Simulation summary

## Co₂CaF₆ in P3̄1m
r2SCAN+U results
total spin moment: 6.00 μB/formula unit

## Dy2CF2 in P-3m1
r2SCAN+rVV10 results
remark: 4f moments left out
total spin moment: 0.00 μB/formula unit

## Mn₃Mg₃Se₂Te₄ in P3m1
LDA results
remark: another spin order may be lower
total magnetic moment per formula unit: 14.89 μB

## Y₃N₂Br₃ in C2/m
HSE06 results
total spin moment: 0.00 μB per formula unit

## delafossite CoCuO₂
r²SCAN results
magnetic moment: 0.00 μB per formula unit

## Au₆AgBa₂ in Cmcm
r²SCAN results
magnetic moment: 0.00 μB per formula unit

## HeBa₄Sc₄O₁₀ in P4/mmm
r²SCAN results
net moment: 0.00 μB/formula unit

## ZnNa₂Se₂ in Ibam
r2SCAN+rVV10 results
net magnetic moment: 0.00 μB per formula unit

## YbFe2Al10 in Cmcm
r²SCAN results
magnetic moment: 0.00 μB per formula unit

## Al₃AgPr in I4mm
PBEsol results
remark: other calculations of this phase find no net moment
total magnetic moment: 2.19 μB per formula unit

## cubic double perovskite MoMnSr₂O₆
HSE06 results
remark: other calculations of this phase find no net moment
net moment: 4.99 μB/formula unit

## Pd₅YSi in P4/mmm
r²SCAN results
net moment: 0.00 μB/formula unit

## laurionite (PbOHCl)
r²SCAN results
total magnetic moment per formula unit: 0.00 μB

## Ga₂Ge₂AsTe in R3m
r2SCAN+rVV10 results
total magnetic moment: 0.00 μB/formula unit

## Sr2LaMnGeF5 in P63mc
r2SCAN+U results
magnetic moment: 0.00 μB per formula unit

## Bi₄Mg₃Pr in P3̄m1
r²SCAN results
remark: 4f moments left out
total magnetic moment: 0.00 μB per formula unit